Computed values

- PbTmBiS4 (space group Pnma): r²SCAN+rVV10 unit cell volume (28 atoms) 687.4 Å³
- monoclinic Bi$_2$NbO$_5$ (space group P2, no. 3): r²SCAN+rVV10 cell volume V (16 atoms) 243.7 Å³
- monoclinic BaNaP$_6$ (space group Cm, no. 8): PBE unit cell volume (Z = 2) 377.0 Å³, volume per atom 23.56 Å³
- cubic Y$_3$Al (space group Pm$\bar{3}$m, no. 221): r2SCAN unit cell volume 110.2 Å³, number of formula units Z 1
- orthorhombic Cs$_2$V$_2$Bi$_2$O$_7$ (space group Imm2, no. 44): PBE+U volume of the unit cell (Z = 2) 628.2 Å³
- hexagonal Hf$_3$Mo$_2$Ga$_3$ (space group P6$_3$/mcm, no. 193): r2SCAN conventional cell volume (16 atoms) 279.4 Å³
- hexagonal ZrSSe (space group P6$_3$mc, no. 186): rev-vdW-DF2 unit-cell volume 145.8 Å³, number of formula units Z 2
- trigonal Hg$_3$Zn$_3$S$_4$Se$_2$ (space group P3m1, no. 156): PET-MAD-S 1.6 (machine-learned potential) unit cell volume 285.8 Å³, number of atoms in the cell 12, volume per atom 23.82 Å³
- hexagonal TiWCo$_6$ (space group P$\bar{6}$m2, no. 187): PBE cell volume 91.64 Å³, number of atoms in the cell 8
- rhombohedral InSbSeTe$_2$ (space group R3m, no. 160): PET-MAD-S 1.6+D3(BJ) (machine-learned potential) unit cell volume (hexagonal axes) 445.4 Å³, number of atoms in the cell 15
- hexagonal Sc$_2$O$_2$S (space group P6$_3$/mmc, no. 194): PBEsol unit cell volume (10 atoms) 132.9 Å³
- monoclinic Mg2MnWO6 (space group #14): r²SCAN+U volume of the conventional unit cell (20 atoms) 214.0 Å³